Simulation summary

We ran r2SCAN+rVV10 on CaCl2·6H2O in P321 and found that its isochoric specific heat at 298 K is 1.33 J/(g K).
When zinc beryllium telluride (Zn3BeTe4) in I-42m, #121 is calculated with r2SCAN+rVV10, the isochoric specific heat at 298 K is 0.260 J/(g K).
When Ba2CuTeO6 in P-1, #2 is calculated with r²SCAN, the isochoric specific heat at 298 K is 0.361 J/(g K).
When Sr2O(CN2) in R-3m, #166 is calculated with r²SCAN, the isochoric specific heat at 298 K is 0.496 J/(g K).
We ran r2SCAN+rVV10 on Mg3TeSe2 in Cc and found that its isochoric specific heat at 298 K is 0.386 J/(g K).
We ran r²SCAN on ThO2 in Fm-3m and found that its isochoric specific heat at 298 K is 0.232 J/(g K).
We ran r2SCAN+rVV10 on Rb2AuBi in Cmcm and found that its isochoric specific heat at 298 K is 0.171 J/(g K).
We ran r²SCAN on CsKNa2Li12Si4O16 in I4/m, #87 and found that its isochoric specific heat at 298 K is 0.945 J/(g K).
We ran r²SCAN on indium aluminum nitride (InAl2N3) in Cmc2_1, #36 and found that its isochoric specific heat at 298 K is 0.468 J/(g K).
When C4H12O14P2Zn in P-1 is calculated with r2SCAN+rVV10, the isochoric specific heat at 298 K is 0.917 J/(g K).
We ran r²SCAN on Gd3CuGeS7 in P63 and found that its isochoric specific heat at 298 K is 0.327 J/(g K).
When calcium silver sulfide (CaAg2S2) in P-3m1, #164 is calculated with r²SCAN, the isochoric specific heat at 298 K is 0.370 J/(g K).
When half-Heusler TiPtSn in F-43m, #216 is calculated with r²SCAN, the isochoric specific heat at 298 K is 0.194 J/(g K).
We ran r2SCAN+U on nickel hafnium tin oxide (Ni2HfSnO6) in R3, #146 and found that its isochoric specific heat at 298 K is 0.377 J/(g K).
We ran r2SCAN+rVV10 on ordered Hg0.5Zn0.5Se in Cm, #8 and found that its isochoric specific heat at 298 K is 0.226 J/(g K).
When ordered In0.75Ga0.25N in Cm, #8 is calculated with r²SCAN, the isochoric specific heat at 298 K is 0.324 J/(g K).